Computed values

- SrCuSi [P-6m2]: DFT (r2SCAN) volume of the conventional unit cell 67.80 Å³, number of formula units Z 1
- Ba1 F6 Pb1 [R-3]: r2SCAN+D3(BJ) volume of the conventional unit cell (hexagonal axes) 353.5 Å³, number of formula units Z 3
- Mo1 Pt1 Si1 [F-43m]: DFT-PBE volume of the unit cell (Z = 4) 207.6 Å³
- Fe1 O6 Sr2 Zr1 [Fm-3m]: SevenNet-l3i5 (machine-learned potential) unit-cell volume 530.0 Å³, number of formula units Z 4
- F6 Na1 Tl1 Zn2 [P4/mmm]: DFT (r2SCAN) unit-cell volume (Z = 1) 132.5 Å³, volume per atom 13.25 Å³
- Bi1 Sb1 Se3 [Cm]: PBE+D3(BJ) volume of the unit cell (20 atoms) 534.0 Å³
- B2 FeRh [Pm-3m]: PET-OMat-S (machine-learned potential) volume of the conventional unit cell (2 atoms) 27.07 Å³
- As2 Ga5 In1 Sb4 [P3m1]: DFT (r2SCAN) volume of the conventional unit cell 333.9 Å³, number of atoms in the cell 12
- Ag5 P1 S4 [Cmc2_1]: DFT-PBEsol conventional cell volume 776.9 Å³, number of atoms in the cell 40, volume per atom 19.42 Å³
- Li3 N4 Ni4 Sr3 [Immm]: DFT (r2SCAN) unit-cell volume (Z = 2) 467.9 Å³
- Ba1 Ga1 Sr2 [P4mm]: MS1 cell volume 179.0 Å³, number of formula units Z 1
- Al1 O4 W1 [Imm2]: DFT-PBEsol conventional cell volume 485.7 Å³, number of formula units Z 8
- Al3 Cu2 Pt1 [P4/mmm]: DFT-PBEsol unit-cell volume (Z = 1) 80.99 Å³, volume per atom 13.50 Å³
- Mg1 Se1 [P4_2/mnm]: DFT-PBEsol volume of the unit cell (8 atoms) 218.2 Å³, volume per atom 27.27 Å³
- Ba6 Se5 Te3 Zr1 [Fmm2]: DFT-PBEsol unit-cell volume 2277 Å³, number of formula units Z 4
- Ru2 Ta1 Ti1 [P4/mmm]: DFT (r2SCAN) cell volume V 60.34 Å³, number of atoms in the cell 4, volume per atom 15.09 Å³